DFT results

Calculations on Zr13Mg3 (Amm2) with r²SCAN yield a shear modulus of elasticity of 35.3 GPa, a Young's modulus of 92.3 GPa, a Poisson's ratio of 0.31, a mass density of 5.64 g/cm³, a bulk modulus −V(∂P/∂V) of 80.3 GPa and a universal anisotropy index A^U of 0.26.
Calculations on C10H24N2O2 (P2_1) with r²SCAN+rVV10 shifted to the HSE06 gap yield a direct optical absorption onset E_onset at 1 μm⁻¹ of 6.65 eV, a computed onset energy in excess of the band gap Eg of 0.40 eV, a direct optical absorption onset E_onset at 10 μm⁻¹ of 7.48 eV, a direct-transition absorption coefficient α(589 nm) of 0.00 per μm and a η_max of an ideal 0.5 μm thick solar cell (direct transitions only) of 0.0 %.
With PBEsol+U, we obtain for Cd2MgF6 (P-31m) an average electronic part of the relative permittivity of 2.486, a long-wavelength index of refraction (isotropic average) of 1.577 and a birefringence n∥ − n⊥ relative to the optic axis of -0.061.
Calculations on the (11-20) surface of Pd3Ge4 (R-3m) (3.9 Å film) with r²SCAN yield an avg. NN distance rNN of 2.433 angstrom, a geometric slab thickness excluding atomic radii of 2.129 angstrom and a separation of the closest pair of atoms of 2.412 angstrom.